DFT (r2SCAN) gives Zr$_6$RhPd intermetallic (R-3) a mean interband ε″ (800–2500 nm) of 57.

DFT (r2SCAN) gives Y$_4$SnSeS$_2$ (P2/m) a mean interband ε″ (800–2500 nm) of 16.

DFT (r2SCAN) predicts that BaPtAg intermetallic (P-6m2) has a mean interband ε″ (800–2500 nm) of 7.3.

DFT (r2SCAN) predicts that BaPd$_3$Ag$_9$ intermetallic (C2/m) has a mean interband ε″ (800–2500 nm) of 33.

DFT (r2SCAN) gives MgZr3Ir4 (R-3m) a mean interband ε″ (800–2500 nm) of 25.

DFT (r2SCAN) gives Nb$_4$Au$_2$CN (P-3m1) a mean interband ε″ (800–2500 nm) of 28.

DFT (r2SCAN) predicts that RhPd2Al3 (P4/mmm) has a mean interband ε″ (800–2500 nm) of 26.

DFT (r2SCAN) gives Ca$_2$Au$_7$Zn$_2$ intermetallic (C2/m) a mean interband ε″ (800–2500 nm) of 42.

DFT (r2SCAN) predicts that MgIr$_2$Sn intermetallic (P4/mmm) has a mean interband ε″ (800–2500 nm) of 29.